{"compound": "Hg2S3Zn", "space_group": "Cmc21", "method": "DFT (r2SCAN)", "electron Fröhlich coupling constant": 0.443, "electron polaron binding energy E_p [meV]": 12, "m*_pol (electron) [m_e]": 0.088, "Fröhlich coupling constant α for holes": 1.21, "hole-polaron binding energy E_b [meV]": 33, "average LO phonon energy [meV]": 27}